formula  symmetry  functional  remark  magnetic moment [μB/formula unit]
Sr₅Si₂Bi  I4/mcm  r2SCAN+rVV10  the magnetic order is undecided  0.98
CaFeC₂  Amm2  r2SCAN meta-GGA  -  0.00
Co3FePdNi3  P4mm  DFT (PBEsol)  another spin order may be lower  10.10
LaThSb₂Te₂  P4/nmm  r2SCAN+rVV10  -  0.00
Ag4RuO5  P2/c  r2SCAN meta-GGA  -  0.00
Cs2NaYbCl6  Fm-3m  r2SCAN meta-GGA  -  0.00
Mn₂CoPt  P4/mmm  DFT (PBEsol)  -  2.75
CrB-type YGe  Cmcm  r2SCAN meta-GGA  -  0.00
La₃Sb  Pm3̄m  DFT (PBE)  -  0.00
CrAs  P6₃/mmc  r2SCAN+rVV10  -  0.00
CdInCl₃  Pm3̄m  r2SCAN+rVV10  -  0.00
Fe3CoCu2  Pmma  r2SCAN meta-GGA  the magnetic order is undecided  0.00
K₇LiSi₈  Pa3̄  r2SCAN meta-GGA  -  0.00
CsLuF₄  Cmcm  r2SCAN meta-GGA  -  0.00
CaAl2Si2-type BaMg₂As₂  P3̄m1  r2SCAN+rVV10  -  0.00
InMnF4  P-43m  PBE+U  -  0.00
Mo₆CoPt  Pm3̄  DFT (PBEsol)  another spin order may be lower  1.58
BaPbSn  P2/m  r2SCAN+rVV10  -  0.00
TaTiMn₄  F4̄3m  r2SCAN meta-GGA  doubtful; other calculations of this phase find no net moment  5.34
Tb₂BC  C2/m  r2SCAN meta-GGA  4f moments left out  0.00
SrBi₃Fe₃TiO₁₂  R3  r2SCAN+U  -  0.00
U2Rh2In  P4/mbm  rev-vdW-DF2+SOC  other calculations of this phase find no net moment  1.92
CuFe₃O₆  Cm  r2SCAN meta-GGA  -  3.0
Bi₂AlI₅  C2/m  r2SCAN+D4  -  0.00
K₆Au₂PbO₂  Fd3̄m  r2SCAN+rVV10  -  0.00
PbPtSe  Pca2₁  r2SCAN+rVV10  -  0.00
Zn₃AlPS₃  R3m  r2SCAN meta-GGA  -  0.00
Cd₂₄Be₇SnSe₃₂  P4̄3m  r2SCAN+rVV10  -  0.00
La₃Ag₃Bi₄  I4̄3d  HSE06 hybrid DFT  -  0.00
Lu₃SnC  Pm3̄m  r2SCAN meta-GGA  -  0.00
Ni-diopside (CaNiSi₂O₆)  -  r2SCAN meta-GGA  other calculations of this phase find no net moment  2.0
PdF₂  P2₁/c  r2SCAN+rVV10  -  0.00